[r2SCAN] cubic Cs2TaNbTe6 [Fm-3m]: mass density = 6.32 g/cc, energy of cohesion = 3.48 eV atom⁻¹, DOS at the Fermi level = 0.47 per eV per atom
[optB88-vdW] hexagonal Nb3ZrN4 [P-6m2]: E_form = -1.5 eV atom⁻¹